Simulation summary

formula  functional  RPA surface energy [J/m2]
CaF2-type nickel disilicide  RPA on RPBE's orbitals, for r2SCAN's lowest face  1.29